1. C$_{6}$H$_{18}$F$_{4}$O$_{2}$P$_{2}$Si [P2$_{1}$/c]: r2SCAN+rVV10 valence-band hole effective mass at an angle of 28° to the reciprocal axis a* 17 m_e, hole effective mass along b 30 m_e
2. Ba12SrCa3Ru8O36 [P-3m1]: r2SCAN m* of holes parallel to the (001) plane 5.3 m_e
3. CsRbS$_{2}$H$_{2}$ [Pm]: r2SCAN+rVV10 hole effective mass along b 1.1 m_e, hole effective mass along [100] 1.7 m_e, out-of-plane hole effective mass (⊥ ab) 6.0 m_e
4. CaTlLiO$_{3}$ [P2$_{1}$/m]: r2SCAN effective hole mass m$_{h}$ parallel to [101] 1.2 m_e, hole effective mass along b 3.2 m_e, effective hole mass m$_{h}$ parallel to [10−1] 4.0 m_e
5. monazite-type CaSO4 [P21/c]: r2SCAN hole effective mass at 4° from the normal to the ab plane 4.1 m_e, hole effective mass along b 5.8 m_e, hole effective mass at 4° from the a axis 19 m_e
6. Zn$_{2}$I$_{3}$Br [Pmm2]: r2SCAN+rVV10 hole effective mass along [100] 0.40 m_e, hole effective mass along b 10 m_e, hole effective mass along [001] 16 m_e
7. GdHTe [P-6m2]: r2SCAN m* of holes parallel to the (001) plane 0.24 m_e, hole effective mass along [001] 1.8 m_e
8. VMn$_{2}$I$_{6}$ [C2/m]: r2SCAN+U+rVV10 hole effective mass along b 0.57 m_e, hole mass 22° off [101] 1.9 m_e
9. Cs3LaHo2Se6 [C2/m]: r2SCAN+rVV10 hole effective mass along [100] 0.66 m_e, hole effective mass along b 0.66 m_e, out-of-plane hole effective mass (⊥ ab) 4.2 m_e
10. KBS$_{4}$O$_{12}$Cl$_{4}$ [Cc]: r2SCAN hole mass 7° off [101] 7.2 m_e
11. NbTa$_{3}$S$_{6}$ [P6$_{3}$22]: r2SCAN m* of holes parallel to the (001) plane 0.29 m_e, hole effective mass along [001] 0.13 m_e
12. Tc(SO<sub>4</sub>)<sub>2</sub> [No. 15]: r2SCAN+rVV10 hole effective mass at 2° from the c axis 8.5 m_e
13. MnRb$_{3}$Cl$_{7}$ [P4/mbm]: r2SCAN+U+rVV10 m* of holes parallel to the (001) plane 7.3 m_e, hole effective mass along [001] 11 m_e
14. Cr$_{2}$BaO$_{4}$ [Pmmn]: r2SCAN+U hole effective mass along [100] 2.4 m_e, hole effective mass along [001] 20 m_e
15. GaMg$_{2}$PN$_{4}$ [Pmn2$_{1}$]: r2SCAN hole effective mass along [100] 0.72 m_e, hole effective mass along [001] 6.4 m_e, hole effective mass along b 12 m_e
16. CuSrLiF$_{6}$ [P312]: r2SCAN m* of holes parallel to the (001) plane 9.8 m_e, hole effective mass along [001] 12 m_e
17. C$_{9}$H$_{17}$B$_{9}$FeO$_{2}$ [P-1]: r2SCAN+rVV10 hole mass 19° off [01−1] 17 m_e, hole mass 24° off [1−1−1] 45 m_e
18. C$_{10}$H$_{17}$NO$_{6}$ [P2$_{1}$]: r2SCAN+rVV10 hole effective mass along b 9.5 m_e, hole effective mass along [100] 13 m_e
19. GaSCl [Pmn2$_{1}$]: r2SCAN+rVV10 hole effective mass along [100] 0.88 m_e, hole effective mass along [001] 2.9 m_e, hole effective mass along b 20 m_e
20. Mn$_{3}$Cd$_{2}$O$_{8}$ [C2/m]: r2SCAN+U valence-band hole effective mass at an angle of 5° to the reciprocal axis a* 2.2 m_e, hole effective mass along b 3.1 m_e, hole effective mass at 5° from the c axis 8.2 m_e
21. RaCa2Y6O12 [P-6]: r2SCAN m* of holes parallel to the (001) plane 6.3 m_e, hole effective mass along [001] 6.7 m_e
22. ScInP$_{2}$O$_{8}$ [I-4m2]: r2SCAN m* of holes parallel to the (001) plane 2.0 m_e, hole effective mass along [001] 8.2 m_e
23. C$_{10}$H$_{6}$Br$_{4}$Cl$_{2}$CoN$_{2}$ [P-4b2]: r2SCAN+rVV10 hole effective mass along [001] 10 m_e
24. RhScPm$_{2}$O$_{6}$ [P2$_{1}$/c]: r2SCAN hole mass 23° off [101] 3.5 m_e, hole effective mass along b 3.5 m_e, hole mass 12° off [10−1] 4.3 m_e